First-principles data

[r2SCAN meta-GGA] tetragonal Bi1 K1 Mg1 [No. 129]: Voigt–Reuss–Hill shear modulus = 14.43 GPa, VRH Young's modulus = 35.59 GPa, elastic stiffness coefficient c11 = 53.17 GPa, elastic stiffness coefficient c12 = 6.69 GPa, elastic stiffness coefficient c13 = 12.27 GPa
[DFT (PBEsol)] C15 LaMg2 [Fd-3m]: bulk modulus B_0 = 38 GPa
[WC] tetragonal C2 Ta1 Ti1 [No. 123]: calculated band gap = 0.00 eV
[r2SCAN+rVV10] rhombohedral Be1 N2 W1 [No. 160]: ρ = 10.39 g/cm3, cohesive energy E_c = 6.44 eV per atom